Calculated properties

| Crystal | Space group | System | Method | Remark | Result | observed |
|---|---|---|---|---|---|---|
| PbHo₂S₄ | Pnma, No. 62 | - | r2SCAN | - | rms displacement at 298 K (Pb, a) 0.169 Å; rms displacement at 298 K (Pb, b) 0.179 Å; rms displacement at 298 K (Pb, c) 0.151 Å; rms displacement at 298 K (Ho, a) 0.101 Å; rms displacement at 298 K (Ho, b) 0.083 Å; rms displacement at 298 K (Ho, c) 0.094 Å | - |
| SbGa₂NAs₂ | Imm2, No. 44 | - | PET-MAD-S 1.6 (machine-learned potential) | doubtful: it relaxed to a cell whose proportions differ from the given one's by over 8% | formation energy 0.07 eV per atom | - |
| LaIrSn₂ | Immm, No. 71 | - | r2SCAN | metallic, and in good metals electrons carry most of the heat | bulk over shear modulus 2.51; longitudinal sound speed 3.99 km/s; transverse sound speed 2.04 km/s; mean sound speed 2.28 km/s; Debye temperature 234 K; minimum lattice thermal conductivity 0.53 W/(m K) | - |
| CuIn2Se3I | Cm | - | r²SCAN+rVV10 | - | distance to the next valence band 0.04 eV | - |
| Hg₂P₂O₇·2H₂O | P1̄, No. 2 | C substituting for O (C(O)), site 2i at 0.16 0.76 0.02 | r²SCAN with HSE06 band edges | - | unpaired electrons (charge +2) 0.00; unpaired electrons (charge +1) 1; unpaired electrons (charge 0) 0.00; unpaired electrons (charge -2) 0.00 | - |
| FeNbTe3 | P21/m | - | PBEsol+U | - | highest polar longitudinal frequency 261 cm-1 | - |
| hexagonal diamond (C) | - | started as lonsdaleite | M06-HF | - | calculated smallest direct gap 11.52 eV | C (diamond): smallest direct gap = 7.3 eV (E0' transition) |
| Mg2ZrPt5 | I4/mmm | - | r2SCAN | - | mean Bader basin volume (Mg) 5.1 Å³; mean Bader basin volume (Zr) 11.7 Å³; mean Bader basin volume (Pt) 21.0 Å³ | - |
| Cu₂FeO₂(BO₃) | P2₁/c, No. 14 | - | r²SCAN+U | - | volume 9.9 Å³ per atom | - |
| HfSSe | P63mc | - | revPBE0 | - | calculated smallest direct gap 3.129 eV | - |
| Zr₃Au₆Fe₂Co | C2/m, No. 12 | on the lattice of Zr3Ir6Fe2Co | PBEsol | - | density of states within about 0.4 eV of the Fermi level 0.550 states/eV per atom | - |
| ordered Cs₀.₂₅Na₀.₇₅I | Cmmm, No. 65 | - | r²SCAN shifted to the HSE06 gap with spin–orbit coupling | - | refractive index at 589 nm (along a) 1.87; refractive index at 589 nm (along b) 1.86; refractive index at 589 nm (along c) 1.85 | - |
| Rb₂AlOHF₅ | P2, No. 3 | - | r²SCAN+rVV10 | - | shear modulus 20 GPa; Young's modulus 51 GPa | - |
| MnRu₃Ga₂ | Cmmm, No. 65 | - | r2SCAN | - | reflectance (450 nm) 50 %; reflectance (550 nm) 44 %; reflectance (633 nm) 48 %; reflectance (650 nm) 49 % | - |
| La₄Y₄Sc | I4/mmm, No. 139 | - | HSE06 | - | density of states within about 0.2 eV of the Fermi level 1.365 states/eV per atom | - |
| CuCo₃Sn₂S₈ | Imm2, No. 44 | - | r2SCAN | - | vibrational free energy (50 K) 43 meV/atom; vibrational free energy (100 K) 41 meV/atom; vibrational free energy (200 K) 28 meV/atom; vibrational free energy (298 K) 5 meV/atom; vibrational free energy (600 K) -105 meV/atom; vibrational free energy (1000 K) -310 meV/atom | - |
| Sc2Ga3Al | Fmmm | - | r2SCAN | - | mean Bader basin volume (Sc) 12.1 Å³; mean Bader basin volume (Ga) 22.6 Å³; mean Bader basin volume (Al) 13.7 Å³ | - |
| TiNi₅Ga₂ | I4/mmm, No. 139 | - | r2SCAN | - | electrons per atom (filled shells, Ga 4p) 2.5; band centre from the Fermi level (filled shells, Ga 4p) -4.87 eV | - |
| SbN₂F₅ | Immm, No. 71 | - | rVV10 | - | formation energy -1.67 eV per atom | - |
| PbCrPuO₆ | P3̄1c, No. 163 | - | r²SCAN+U | - | field gradient Vzz (Pb) -9.85 ×10²¹ V/m²; field gradient's asymmetry (Pb) 0.00; field gradient Vzz (Cr) -0.49 ×10²¹ V/m²; field gradient's asymmetry (Cr) 0.00; quadrupole coupling size (Cr) 1.79 MHz; highest NQR line (Cr) 0.897 MHz | - |
| Cs₃NaAu₂P₂ | Pm, No. 6 | - | r²SCAN+rVV10 | - | energy above hull 54 meV/atom; cohesive energy 2.80 eV/atom; density 5.71 g/cm³; formation energy with spin-orbit coupling -0.523 eV/atom | - |
| CsFeF₄ | Pmma, No. 51 | - | r²SCAN+U shifted to the HSE06 gap | - | refractive index at 589 nm (along a) 1.57; refractive index at 589 nm (along b) 1.57; refractive index at 589 nm (along c) 1.60 | - |
| ordered Hg₀.₅Zn₀.₅Se | Cm, No. 8 | - | r²SCAN+rVV10 | - | distance to the next valence band 0.02 eV | - |
| ThIrGa | P6̄2m, No. 189 | - | r2SCAN | - | rms displacement along one axis at 0 K (Th) 0.029 Å; rms displacement along one axis at 0 K (Ir) 0.033 Å; rms displacement along one axis at 0 K (Ga) 0.042 Å | - |
| fcc Ho | - | - | r2SCAN | - | bulk modulus 41 GPa | Ho (hcp, P63/mmc): bulk modulus = 40.2 GPa (300 K) |
| ordered YMg₀.₅Zn₀.₅ | P4/mmm, No. 123 | - | r2SCAN | - | magnetic moment 0.07 μB per atom | - |
| ZnGeO₃ | Amm2, No. 38 | - | r²SCAN+D3(BJ)-ATM | - | lowest optical phonon at the zone centre (negative if imaginary) 35.73 cm⁻¹; mean electronic relative permittivity 3.112; long-wavelength refractive index (mean over directions) 1.764 | - |
| Heusler Co₂MnGa | - | -2.4% uniaxial strain along [110], other dimensions held | PBEsol+DMFT | - | largest lasting moment of a d shell in the paramagnet 3.164 μB; largest instantaneous moment of a d shell 3.400 μB | - |
| cubic perovskite SrSiO₃ | - | free holes | HSE06 with spin–orbit coupling | - | highest power factor over relaxation time (300 K) 29 ×10¹⁰ W/(m K² s); highest power factor over relaxation time (600 K) 67 ×10¹⁰ W/(m K² s); highest power factor over relaxation time (900 K) 94 ×10¹⁰ W/(m K² s) | - |
| a-Y₀.₆Al₀.₄O₁.₅/InGaAs₂ | - | - | r2SCAN | a learned potential made the glass; this method failed its lab check | insulator density 4.285 g/cm³; insulator's optical permittivity 3.353 | - |
| CdZnTeSe | I2₁2₁2₁, No. 24 | n-type carriers | HSE06 with spin–orbit coupling | - | Seebeck coefficient at 300 K (doping 1e+18 per cm³) -225 μV/K; Seebeck coefficient at 300 K (doping 1e+19 per cm³) -78 μV/K; Seebeck coefficient at 300 K (doping 1e+20 per cm³) -22 μV/K | - |
| ZnTiN2 | Pna21 | - | r²SCANh | - | magnetic moment 0.00 μB per atom | - |